We ran PBEsol on LaAgSi in I4₁md (remark: without LO-TO splitting) and found that its highest Γ-point phonon frequency is 304 cm⁻¹.